Within r2SCAN+rVV10, Y<sub>2</sub>CaS<sub>4</sub> (Fd-3m, no. 227) is found to have a single-axis rms displacement u<sub>rms</sub> (Ca, 298 K) of 0.114 Å, a single-axis rms displacement u<sub>rms</sub> (Y, 298 K) of 0.108 Å and a single-axis rms displacement u<sub>rms</sub> (S, 298 K) of 0.110 Å. Within LDA, BaGa3In (I4mm) is found to have a DOS near E<sub>F</sub> (about ±0.2 eV) of 0.333 states/eV per atom. InGeTe<sub>3</sub> (P2<sub>1</sub>/m, no. 11) was studied in r2SCAN+rVV10 (remark: elastically unstable), where its single-crystal elastic constant C46 equals -4.4 GPa. Within r2SCAN, the (010) surface plane of Mg<sub>2</sub>Ca<sub>3</sub>Ba<sub>2</sub> (Cmmm, no. 65) (terminated by Ba over Mg) is found to have an out-of-plane displacement of outer barium atoms (positive away from the slab centre) of -0.01 Å. Within v2-sregTM, the (010) surface of Pd2Au3Sn2 (C2/m) (5.2 Å film) is found to have a computed band gap of 0.0 eV. The (113) surface plane of PtZr<sub>4</sub>Si<sub>4</sub> (Amm2, no. 38) was studied in r2SCAN, where its specific surface energy equals 2.0 J m⁻². Within r2SCAN+rVV10, Al<sub>3</sub>Cu<sub>2</sub>Ba (P6/mmm, no. 191) is found to have a computed band gap of 0.0 eV. Zn<sub>4</sub>Rh<sub>8</sub>CdMgGe<sub>2</sub> (I4/mmm, no. 139) was studied in PBEsol, where its cell volume per atom equals 14 Å³/atom. AgPt<sub>12</sub>Sb<sub>3</sub> (P4/mmm, no. 123) was studied in r2SCAN, where its average QTAIM charge of Pt equals -0.30 e, its average QTAIM charge of Ag equals 0.29 e and its average QTAIM charge of Sb equals 1.08 e. A V<sub>Y</sub> center in cubic Y<sub>2</sub>O<sub>3</sub> (at (0, 0, 0) on Wyckoff site 8a, growth optimized to form this defect) was studied in r2SCAN with HSE06 band edges, where its energy of defect formation with the Fermi level at the gap centre equals 2.67 eV. Within r2SCAN+U and HSE06, Fe<sub>3</sub>MnTe<sub>4</sub> (Cm, no. 8) is found to have an electronic contribution to the dielectric constant of 7.31, an ε<sub>0</sub> − ε<sub>∞</sub> of 1.84, a real part of the refractive index of 2.70, a Δn of 0.165, an optical reflectivity at photon energies below E<sub>g</sub> of 0.212 and an electronic polarizability of 38.5 Å³ per formula unit. Within r2SCAN, alpha-BiLi is found to have a DOS at the Fermi level of 0.31 per eV per atom.